Simulation summary

Q: What does r2SCAN meta-GGA give for SrInAl (space group Ima2, #46)?
A: The R at λ = 450 nm is 61 %, the R at λ = 550 nm is 63 %, the R at λ = 633 nm is 57 % and the R at λ = 650 nm is 57 %.